Calculated properties

We ran HSE06 on Pd8PtLi3 (R-3m) and found that its unit cell volume (hexagonal axes, 36 atoms) is 607.1 Å³. When ZrMoN2 (P-3m1) is calculated with PBEsol, the cell volume (Z = 1) is 43.54 Å³.